{"formula": "yttrium tin nitride (YSn2N3)", "sg": "P-3m1", "xc": "PET-OMat-S (machine-learned potential)", "lowest optical phonon at the zone centre (negative if imaginary) [cm⁻¹]": -395.9}
{"formula": "A15 IrTi3", "case": "(001) in-plane biaxial strain of +3.6%", "xc": "HSE06", "lowest optical phonon at the zone centre (negative if imaginary) [cm⁻¹]": 86.30}